First-principles data

| crystal | symmetry | theory | result |
|---|---|---|---|
| NiTeO₂ | R-3m | r2SCAN+U | hull distance 202 meV per atom; DOS at the Fermi level 0.17 per eV per atom; bare electronic specific heat coefficient γ 1.60 mJ/(mol K²); ρ_calc 6.80 g/cm3; SOC-corrected formation energy -0.864 eV atom⁻¹ |
| La2ZnAl3 | P63/mmc | r2SCAN meta-GGA | hull distance 34 meV per atom; E_coh 3.83 eV atom⁻¹; DOS at the Fermi level 0.40 per eV per atom; bare electronic specific heat coefficient γ 5.70 mJ/(mol K²); ρ_calc 5.33 g/cm3 |
| Ru₂NbAl | P4/mmm | r2SCAN meta-GGA | hull distance 94 meV per atom; E_coh 6.31 eV atom⁻¹; DOS at the Fermi level 0.27 per eV per atom; bare electronic specific heat coefficient γ 2.52 mJ/(mol K²); ρ_calc 9.17 g/cm3 |
| V₂CrGa | Ama2 | r2SCAN meta-GGA | hull distance 31 meV per atom; E_coh 4.09 eV atom⁻¹; DOS at the Fermi level 0.69 per eV per atom; bare electronic specific heat coefficient γ 6.56 mJ/(mol K²); ρ_calc 6.67 g/cm3 |
| Bi3Se2S2 | C2/m | r2SCAN+rVV10 | hull distance 134 meV per atom; E_coh 3.03 eV atom⁻¹; DOS at the Fermi level 0.39 per eV per atom; bare electronic specific heat coefficient γ 6.37 mJ/(mol K²); ρ_calc 6.87 g/cm3; SOC-corrected formation energy -0.217 eV atom⁻¹ |
| CoAl₄ | Cmmm | r2SCAN meta-GGA | hull distance 72 meV per atom; E_coh 4.05 eV atom⁻¹; DOS at the Fermi level 0.20 per eV per atom; bare electronic specific heat coefficient γ 2.40 mJ/(mol K²); ρ_calc 3.71 g/cm3 |
| Sc3Co8Sn | P3m1 | r2SCAN meta-GGA | hull distance 27 meV per atom; E_coh 4.66 eV atom⁻¹; DOS at the Fermi level 0.74 per eV per atom; bare electronic specific heat coefficient γ 20.9 mJ/(mol K²); ρ_calc 7.28 g/cm3; SOC-corrected formation energy -0.232 eV atom⁻¹ |
| K₂PuZrS₄ | P2/m | r2SCAN meta-GGA | hull distance 23 meV per atom; E_coh 4.66 eV atom⁻¹; DOS at the Fermi level 0.40 per eV per atom; bare electronic specific heat coefficient γ 7.52 mJ/(mol K²); ρ_calc 4.49 g/cm3; SOC-corrected formation energy -1.841 eV atom⁻¹ |